Simulation summary

formula	symmetry	method	remark	result
S	C222₁	HSE06+D3(BJ)	-	unit cell volume (8 atoms) 193.7 Å³
Y₃Rh₂	R-3	r2SCAN+rVV10	-	unit cell volume (hexagonal axes, 45 atoms) 1038 Å³
W₆Ni₁₆Be₇	Fm-3m	DFT (r2SCAN)	-	unit cell volume (Z = 4) 1232 Å³
HfPtGe	Pnma	DFT-PBEsol	-	unit cell volume (Z = 4) 198.2 Å³
Cd₂Zn₄SSe₅	Cm	hybrid DFT (HSE06)	-	volume of the unit cell 585.6 Å³; number of formula units Z 2
AgCoO₂	R-3m	PET-MAD-S 1.6+D3(BJ) (machine-learned potential)	-	unit-cell volume (hexagonal axes, 12 atoms) 122.3 Å³; volume per atom 10.19 Å³
SnS₃	P4/mmm	LAK	-	unit cell volume 87.13 Å³; number of atoms in the cell 4; volume per atom 21.78 Å³
rutile-type ZrO₂	P4₂/mnm	hybrid DFT (HSE06)	-	volume of the conventional unit cell 76.50 Å³; number of formula units Z 2; volume per atom 12.75 Å³
Cs₂ZnBr₄	Pnma	r2SCAN+rVV10	-	unit cell volume (Z = 4) 1029 Å³; volume per atom 36.76 Å³
NaLi3Se2	P-4m2	MACE-MPA-0 (machine-learned potential)	-	unit cell volume 123.7 Å³; number of atoms in the cell 6; volume per atom 20.61 Å³
BiSbB₆O₁₂	P2	r2SCANh	-	unit-cell volume 222.4 Å³; number of atoms in the cell 20
In₃AlP₃As	P3m1	PET-MAD-S 1.6+D3(BJ) (machine-learned potential)	-	unit cell volume 197.1 Å³; number of formula units Z 1
K₃NaSn₂O₆	C2/m	r2SCANh	-	unit cell volume 336.2 Å³; number of atoms in the cell 24; volume per atom 14.01 Å³
MgCd2HgS4	Pm	DFT (LDA)	-	cell volume 192.0 Å³; number of formula units Z 1; volume per atom 24.00 Å³
W₇Co₆	R-3m	DFT (r2SCAN)	-	unit cell volume (hexagonal axes) 507.1 Å³; number of formula units Z 3
wurtzite InN	P6₃mc	PET-MAD-S 1.6 (machine-learned potential)	-	unit cell volume (Z = 2) 62.18 Å³
Si₄Ge₃Sn	Pm	DFT-PBEsol	-	unit cell volume 181.2 Å³; number of formula units Z 1
ThRhAs	P4/nmm	SevenNet-l3i5 (machine-learned potential)	-	volume of the conventional unit cell 142.9 Å³; number of formula units Z 2
AlB5N4P2	P3m1	GFN1-xTB (tight binding)	-	unit cell volume (12 atoms) 126.8 Å³; volume per atom 10.56 Å³
RbAu	Pm-3m	DFT (LDA)	-	unit cell volume 56.60 Å³; number of atoms in the cell 2
MnTiN₂	P6₃/mmc	DFT-PBEsol	not the ground state	unit cell volume (Z = 2) 69.58 Å³
orthorhombic InS	Pnnm	PET-OMAD-S (machine-learned potential)	-	cell volume V 184.5 Å³; number of formula units Z 4; volume per atom 23.06 Å³
In4O3	I4/mmm	DFT (r2SCAN)	-	cell volume 229.7 Å³; number of formula units Z 2
CrC₆O₆	Pnma	DFT (LDA)	-	unit cell volume (Z = 4) 703.6 Å³